{"compound": "CrFePt₂", "space_group": "C2/m", "method": "TM", "remark": "doubtful: it includes the strain energy of another functional's geometry", "total-energy difference E − E(ordered Pmm2) [meV/atom]": 7.585}